According to r2SCAN+rVV10, Cl3H2Zr (space group P63/mmc, hexagonal) has a N(EF) of 0.069 per eV per atom.
At the DFT-r2SCAN level, Y2Ir4InSi3 (space group P-4m2) shows a N(EF) of 0.57 per eV per atom.